Computed values

ScInN2 (No. 115) | GGA-PBE | unit cell volume: 61.37 Å³ | number of atoms in the cell: 4
FePt2Be (No. 123) | r²SCAN | unit cell volume (Z = 1): 50.52 Å³
wolframite-type MgWO4 | GGA-PBEsol | unit cell volume: 131.4 Å³ | number of atoms in the cell: 12 | volume per atom: 10.95 Å³
Ga3AlP3Sb (Amm2) | GGA-PBEsol | unit cell volume: 354.3 Å³ | number of formula units Z: 2
BP (No. 187) | SevenNet-l3i5 (machine-learned potential) (remark: doubtful: it relaxed to a cell whose proportions differ from the given one's by over 8%) | unit cell volume: 21.73 Å³ | number of formula units Z: 1 | volume per atom: 10.86 Å³
rutile MgF2 (P42/mnm) | PET-MAD (a learned potential that was trained on r²SCAN), at its own relaxed structure and not DFT's | unit cell volume: 64.80 Å³ | number of formula units Z: 2
rock-salt ZnO | MACE-MPA-0+D3(BJ) (machine-learned potential) | unit cell volume (Z = 4): 79.61 Å³
In3Al2GaN5P (No. 8) | PET-OMat-S (machine-learned potential) | unit cell volume: 355.2 Å³ | number of atoms in the cell: 24
BaRu2Sn2 (No. 139) | GGA-PBEsol | unit cell volume: 234.4 Å³ | number of atoms in the cell: 10 | volume per atom: 23.44 Å³
In4BN2As3 (No. 160) | r²SCAN | unit cell volume (hexagonal axes, 30 atoms): 603.2 Å³
GaBAsSb (No. 156) | GGA-PBEsol | unit cell volume (Z = 1): 77.98 Å³
hauerite (MnS2) (No. 205) | BEEF-vdW | unit cell volume (Z = 4): 228.0 Å³ | volume per atom: 19.00 Å³
CuGaCl4 (No. 82) | PET-OMat-S (machine-learned potential) | unit cell volume: 334.7 Å³ | number of atoms in the cell: 12 | volume per atom: 27.89 Å³
CaLa2YFe (P4/mmm) | r²SCAN | unit cell volume: 168.3 Å³ | number of atoms in the cell: 5
La2PdSi (P21/m) | r²SCAN | unit cell volume (8 atoms): 211.6 Å³
WGaGe2 (No. 136) | r²SCAN | unit cell volume (16 atoms): 303.5 Å³